With r2SCAN+D4, we obtain for tetragonal In₄PAs₂Sb [P4̄m2] a unit cell volume (8 atoms) of 232.3 Å³.